DFT results

CrS (P63/mmc)
functional: r2SCAN meta-GGA
remark: not the ground state
volume of the conventional unit cell (4 atoms): 66.66 Å³

trigonal Zr2HfO6 (P-3m1, no. 164)
functional: MACE-MPA-0 (machine-learned potential)
volume of the conventional unit cell (9 atoms): 101.3 Å³

CsSnCl3 (Cmcm)
functional: r2SCAN+rVV10
volume of the conventional unit cell (20 atoms): 636.0 Å³
volume per atom: 31.80 Å³

rhombohedral CaBaAsBr (R-3m, no. 166)
functional: PET-OMat-S (machine-learned potential)
volume of the conventional unit cell (hexagonal axes): 878.2 Å³
number of formula units Z: 6
volume per atom: 36.59 Å³

Ta2CS2 (R-3m)
functional: DFT-LDA
volume of the conventional unit cell (hexagonal axes, 15 atoms): 226.8 Å³

tetragonal SnLuO (P4/nmm, no. 129)
functional: MACE-MPA-0 (machine-learned potential)
volume of the conventional unit cell: 115.1 Å³
number of formula units Z: 2
volume per atom: 19.18 Å³

monoclinic ordered Mg0.5Zn0.5SiAs2 (Pc, no. 7)
functional: DFT-LDA
volume of the conventional unit cell (16 atoms): 351.2 Å³

CePd2Al8 (C2/m)
functional: PET-OMat-S (machine-learned potential)
volume of the conventional unit cell (22 atoms): 392.6 Å³

monoclinic ordered YGa0.5Sc4.5N6 (C2/m, no. 12)
functional: MACE-MPA-0+D3(BJ) (machine-learned potential)
volume of the conventional unit cell (48 atoms): 559.1 Å³

monoclinic CuLa3O5 (P21/m, no. 11)
functional: r2SCAN meta-GGA
volume of the conventional unit cell: 304.7 Å³
number of atoms in the cell: 18

monoclinic Be2HBO3F2 (P2, no. 3)
functional: HSE06 hybrid DFT
volume of the conventional unit cell (Z = 1): 94.59 Å³

monoclinic TiSi2O6 (C2, no. 5)
functional: DFT (PBEsol)
volume of the conventional unit cell (18 atoms): 265.6 Å³